First-principles data

AlAuPd [P-62m]; r2SCAN; mean Bader charge (Pd) -0.91 e; mean Bader charge (Au) -1.00 e; mean Bader charge (Al) 1.90 e
Al2Eu3Ge4 [C2/m]; r2SCAN; mean Bader charge (Eu) 1.25 e; mean Bader charge (Al) 1.50 e; mean Bader charge (Ge) -1.69 e
LuAl3B4O12 [R32]; r2SCAN; mean Bader charge (Lu) 2.29 e; mean Bader charge (Al) 2.61 e; mean Bader charge (B) 2.43 e; mean Bader charge (O) -1.65 e
PuPa2Sr3As6 [C2/m]; r²SCAN+rVV10; mean Bader charge (Sr) 1.42 e; mean Bader charge (Pa) 1.91 e; mean Bader charge (Pu) 1.55 e; mean Bader charge (As) -1.60 e
SnZnCo [Cmcm]; r2SCAN; mean Bader charge (Co) -0.36 e; mean Bader charge (Zn) 0.12 e; mean Bader charge (Sn) 0.23 e
Al2InSc3 [P4/mmm]; r2SCAN; mean Bader charge (Sc) 1.25 e; mean Bader charge (In) -1.14 e; mean Bader charge (Al) -1.31 e
Pd2RuSe2 [Ibam]; r2SCAN; mean Bader charge (Pd) 0.08 e; mean Bader charge (Ru) 0.22 e; mean Bader charge (Se) -0.19 e
ZrCuKTeS2 [Cmcm]; r²SCAN+rVV10; mean Bader charge (K) 0.82 e; mean Bader charge (Cu) 0.28 e; mean Bader charge (Zr) 2.05 e; mean Bader charge (Te) -0.83 e; mean Bader charge (S) -1.16 e
Zn2Ge2AsP3 [C2]; r2SCAN; mean Bader charge (Zn) 0.64 e; mean Bader charge (Ge) 0.71 e; mean Bader charge (As) -0.55 e; mean Bader charge (P) -0.71 e
NiPS [Pca21]; r2SCAN; mean Bader charge (Ni) 0.47 e; mean Bader charge (P) 0.19 e; mean Bader charge (S) -0.66 e
CuNi2Y [R-3m]; r2SCAN; mean Bader charge (Y) 1.69 e; mean Bader charge (Ni) -0.65 e; mean Bader charge (Cu) -0.38 e
PbPdSiP4O14 [P21/m]; r2SCAN; mean Bader charge (Pb) 1.57 e; mean Bader charge (Pd) 1.02 e; mean Bader charge (Si) 3.39 e; mean Bader charge (P) 3.89 e; mean Bader charge (O) -1.54 e
Al8Ir2Fe [Immm]; r2SCAN; mean Bader charge (Fe) -1.67 e; mean Bader charge (Ir) -5.28 e; mean Bader charge (Al) 1.53 e
IrRhFe [I4mm]; r2SCAN; mean Bader charge (Fe) 0.67 e; mean Bader charge (Rh) -0.24 e; mean Bader charge (Ir) -0.43 e
Pd5IrV2 [Amm2]; r2SCAN; mean Bader charge (V) 1.31 e; mean Bader charge (Ir) -0.71 e; mean Bader charge (Pd) -0.38 e
Zn4Ni15Ge [P4/mmm]; r2SCAN; mean Bader charge (Ni) -0.10 e; mean Bader charge (Zn) 0.32 e; mean Bader charge (Ge) 0.22 e
C5H10N2S5 [P-1]; r²SCAN+rVV10; mean Bader charge (C) 0.15 e; mean Bader charge (H) 0.15 e; mean Bader charge (N) -1.29 e; mean Bader charge (S) 0.06 e
InPd2Tm2 [P4/mbm]; r2SCAN; mean Bader charge (Tm) 1.60 e; mean Bader charge (Pd) -1.37 e; mean Bader charge (In) -0.46 e
ZnPt8Fe2 [C2/m]; r2SCAN; mean Bader charge (Fe) 0.97 e; mean Bader charge (Pt) -0.34 e; mean Bader charge (Zn) 0.76 e
Rb3Sn2I5Cl2 [I4/mmm]; r²SCAN+rVV10; mean Bader charge (Rb) 0.88 e; mean Bader charge (Sn) 1.05 e; mean Bader charge (I) -0.64 e; mean Bader charge (Cl) -0.77 e
SrCaSi2P4 [I-4]; r2SCAN; mean Bader charge (Sr) 1.47 e; mean Bader charge (Ca) 1.49 e; mean Bader charge (Si) 2.09 e; mean Bader charge (P) -1.78 e
ZnPt2Pa [R-3m]; r2SCAN; mean Bader charge (Pa) 1.93 e; mean Bader charge (Pt) -1.19 e; mean Bader charge (Zn) 0.44 e
Al12Pd7Sr2 [P-6]; r2SCAN; mean Bader charge (Sr) 1.35 e; mean Bader charge (Pd) -2.74 e; mean Bader charge (Al) 1.38 e
GaIn6Mg10 [P-31m]; r2SCAN; mean Bader charge (Mg) 1.44 e; mean Bader charge (In) -2.12 e; mean Bader charge (Ga) -1.67 e